The 57Fe Mössbauer spectrum of FeCuP6 [C2/m] was studied in r2SCAN meta-GGA, where its δ(Fe) relative to α-Fe equals -0.04 mm/s, its Fe quadrupole splitting equals -0.47 mm/s, its EFG tensor eigenvalue Vzz for Fe equals -2.70 ×10²¹ V/m² and its EFG asymmetry (Fe) equals 0.51.